Calculated properties

Within r²SCAN, CaNi2In (Pmma) is found to have an electrons per atom (filled shells, Ni 3d) of 8.9, a band centre from the Fermi level (filled shells, Ni 3d) of -1.66 eV, an electrons per atom (filled shells, In 5s) of 1.4, a band centre from the Fermi level (filled shells, In 5s) of -5.82 eV, an electrons per atom (filled shells, In 5p) of 2.6 and a band centre from the Fermi level (filled shells, In 5p) of -2.48 eV. HfNF (Pmmn, No. 59) was studied in r²SCAN+rVV10, where its electrons per atom (filled shells, Hf 5d) equals 1.8, its band centre from the valence band top (filled shells, Hf 5d) equals -4.30 eV, its electrons per atom (filled shells, N 2p) equals 4.2, its band centre from the valence band top (filled shells, N 2p) equals -2.99 eV, its electrons per atom (filled shells, F 2p) equals 5.6 and its band centre from the valence band top (filled shells, F 2p) equals -6.25 eV. Within r²SCAN+rVV10, WMo2Se2S4 (P-6m2) is found to have an electrons per atom (filled shells, W 5d) of 5.0, a band centre from the valence band top (filled shells, W 5d) of -2.95 eV, an electrons per atom (filled shells, Mo 4d) of 5.1, a band centre from the valence band top (filled shells, Mo 4d) of -3.78 eV, an electrons per atom (filled shells, Se 4p) of 4.2 and a band centre from the valence band top (filled shells, Se 4p) of -3.49 eV. SrLa4Pt4 (I4/m) was studied in r²SCAN, where its electrons per atom (filled shells, La 5d) equals 2.1, its band centre from the Fermi level (filled shells, La 5d) equals -2.73 eV, its electrons per atom (filled shells, La 4f) equals 0.2, its band centre from the Fermi level (filled shells, La 4f) equals -2.75 eV, its electrons per atom (filled shells, Pt 5d) equals 9.0 and its band centre from the Fermi level (filled shells, Pt 5d) equals -3.53 eV. Within r²SCAN, the lanthanum rhodium platinum antimonide La2Rh4PtSb3 (P-4m2, No. 115) is found to have an electrons per atom (filled shells, Pt 5d) of 9.1, a band centre from the Fermi level (filled shells, Pt 5d) of -2.94 eV, an electrons per atom (filled shells, Sb 5s) of 1.5, a band centre from the Fermi level (filled shells, Sb 5s) of -10.28 eV, an electrons per atom (filled shells, Sb 5p) of 3.3 and a band centre from the Fermi level (filled shells, Sb 5p) of -3.97 eV. the zirconium molybdenum silicide ZrMoSi (Pnma, No. 62) was studied in r²SCAN, where its electrons per atom (filled shells, Zr 4d) equals 3.1, its band centre from the Fermi level (filled shells, Zr 4d) equals -2.40 eV, its electrons per atom (filled shells, Mo 4d) equals 5.3, its band centre from the Fermi level (filled shells, Mo 4d) equals -2.62 eV, its electrons per atom (filled shells, Si 3p) equals 2.9 and its band centre from the Fermi level (filled shells, Si 3p) equals -3.48 eV. the zirconium tin oxide ZrSnO4 (I-4m2, No. 119) was studied in r²SCAN, where its electrons per atom (filled shells, O 2p) equals 5.0 and its band centre from the valence band top (filled shells, O 2p) equals -1.79 eV. intermetallic BaPt4Ga6 (P-6m2, No. 187) was studied in r²SCAN, where its electrons per atom (filled shells, Ba 5p) equals 5.9, its band centre from the Fermi level (filled shells, Ba 5p) equals -13.13 eV, its electrons per atom (filled shells, Pt 5d) equals 9.0, its band centre from the Fermi level (filled shells, Pt 5d) equals -3.70 eV, its electrons per atom (filled shells, Ga 4s) equals 1.2 and its band centre from the Fermi level (filled shells, Ga 4s) equals -6.54 eV.